Crystal & Symmetry & Theory & Bulk elastic modulus [GPa] & measured \\
\hline
ordered Mg0.5Cd0.25Zn0.25Se & I-42m, No. 121 & r2SCAN+rVV10 & 55 & - \\
Cu2LaSb2 & P4/nmm, No. 129 & r2SCAN+rVV10 & 84 & - \\
BaIn2Mg2Sc & P-3m1, No. 164 & HSE & 38 & - \\
Cd2Zn3TeSSe3 & Pm & PET-OMat-S (machine-learned potential) & 48 & - \\
CdSeTe2Zn2 & P3m1, No. 156 & PET-OMAD-S (machine-learned potential) & 48 & - \\
CsCl-type CdTm & - & r²SCAN & 67 & - \\
fluorite cadmium fluoride & - & MS2 & 109 & bulk modulus 105.4 GPa (fluorite, 295 K, adiabatic, ultrasonic pulse) \\
Mo2Ta2W3 & R-3m, No. 166 & EAM (force field) & 257 & - \\
Na(ClO2)F2 & Cmcm & r²SCAN & 24 & - \\
MoPt2-type CrNi2 & Immm, No. 71 & r²SCAN & 182 & - \\
ordered Sr0.8Ca0.2Te & I4/mmm, No. 139 & r2SCAN+rVV10 & 37 & - \\
B2O4V & P2_1/c, No. 14 & r2SCAN+U & 190 & - \\
Cu3Ag2Au3 & Immm & r²SCAN & 139 & - \\
Al3CoCu3Pt & P4mm, No. 99 & MACE-MPA-0 (machine-learned potential) & 156 & - \\
AgFePt6 & P4/mmm, No. 123 & r²SCAN & 232 & - \\
ordered K1.5Na0.5MoO4 & P-3m1, No. 164 & r2SCAN+rVV10 & 35 & - \\
CF3Sc3 & R-3, No. 148 & r2SCAN+rVV10 & 78 & - \\
Al4TiY & F-43m, No. 216 & r²SCAN & 96 & - \\
B2Ir3Tm & P6/mmm, No. 191 & r²SCAN & 270 & - \\
Ag2In2SeS3 & C2 & r2SCAN+rVV10 & 58 & - \\
CrGaV6 & Pm-3, No. 200 & r²SCAN & 171 & - \\
CaGa2Te4 & I422, No. 97 & r2SCAN+rVV10 & 32 & - \\
Bi12GeO20 & I23 & PBE+D3 & 59 & bulk modulus 63.3 GPa \\
DyPd2Si & Pnma, No. 62 & r²SCAN & 138 & - \\
magnesium indium sulfide & Imma, No. 74 & r²SCAN & 74 & - \\
CrFe3PtNi & Pm & MACE-MPA-0 (machine-learned potential) & 155 & - \\
lithium thioindate & P-4m2, No. 115 & PET-MAD-S 1.6+D3(BJ) (machine-learned potential) & 45 & - \\
CoGa5Ni4 & P4/mmm, No. 123 & r²SCAN & 178 & - \\
Ba4S2Sb & Cmcm, No. 63 & r2SCAN+rVV10 & 33 & - \\
Ta3Mo5 & P4/mmm & HSE & 257 & - \\
TiGeMoO6 & P-31c & r2SCAN+U & 238 & - \\
Al2As3GaSi4 & R3m, No. 160 & r2SCAN+rVV10 & 84 & - \\